Compound, Space group, Method, Remark, Result
CoPd2H2, "R-3m, no. 166", r2SCAN, -, total magnetic moment 0.00 μB per formula unit
NiZnP, Pnma, r2SCAN+rVV10, -, net moment 0.00 μB per formula unit
CdBe3Se4, "R3m, no. 160", HSE06, -, total magnetic moment 0.00 μB per formula unit
Th2Pa2O9, "P-3m1, no. 164", r2SCAN, -, total magnetic moment 0.00 μB per formula unit
EuCa2Pb4, "Immm, no. 71", r2SCAN, another spin order may be lower, net magnetic moment 6.98 μB per formula unit
CaSc4Rh5, P4/mmm, r2SCAN, -, total magnetic moment per formula unit 0.00 μB
Cu2ThTi2O7, P42212, HSE06, -, net magnetic moment 0.00 μB/formula unit
CeRuCu, P4/nmm, r2SCAN, -, magnetic moment 0.00 μB per formula unit
CdBeTe2, "I-42d, no. 122", r2SCAN, -, net moment per formula unit 0.00 μB
AgF (silver fluoride), "P6_3/mmc, no. 194", r2SCAN, -, magnetic moment 0.00 μB per formula unit
ScCoSn, "Pnma, no. 62", r2SCAN, -, magnetic moment per formula unit 0.00 μB
KCuMnS2, Cmme, r2SCAN, -, total magnetic moment per formula unit 0.00 μB